Computed values

With DFT-r2SCAN, we obtain for intermetallic VCr3 [P4/mmm] a magnetization M of 0.13 μB per atom.
Calculations on magnesium chromium fluoride (MgCrF5) [C2/c] (on the lattice of MnCrF5) with HSEsol yield a magnetization M of 0.43 μB per atom.